First-principles data

LiSrAl3N4 [P-1] | AM05 | unit cell volume 412.9 Å³ | number of formula units Z 4
GeSn3Ta4 [Cm] | r²SCAN | unit-cell volume 307.8 Å³ | number of formula units Z 2